DFT results

Formula  Space group  System  Functional  Result
FeCo2Ni  P4/mmm  on the lattice of WCo2Ni  DFT-PBEsol  elastic tensor component C12 107.8 GPa; elastic tensor component C13 147.6 GPa; elastic tensor component C33 209.1 GPa; elastic tensor component C44 140.1 GPa; highest spin moment of any atom 2.672 Bohr magnetons; VRH Poisson's ratio 0.292
FePd2Cu  P4/mmm  -  DFT-PBEsol  elastic tensor component C12 112.4 GPa; elastic tensor component C13 169.1 GPa; elastic tensor component C33 230.0 GPa; elastic tensor component C44 109.1 GPa; highest spin moment of any atom 3.007 Bohr magnetons; VRH Poisson's ratio 0.338
FeCoIn  I4mm  -  DFT-PBEsol  elastic tensor component C12 114.9 GPa; elastic tensor component C13 125.5 GPa; elastic tensor component C33 181.6 GPa; elastic tensor component C44 88.35 GPa; highest spin moment of any atom 2.486 Bohr magnetons; orbital moment m_orb of the most strongly magnetic element 0.068 Bohr magnetons
ZrFePd2  I4/mmm  -  DFT-PBEsol  elastic tensor component C12 163.6 GPa; elastic tensor component C13 134.7 GPa; elastic tensor component C33 286.8 GPa; elastic tensor component C44 92.93 GPa; highest spin moment of any atom 2.502 Bohr magnetons; VRH Poisson's ratio 0.322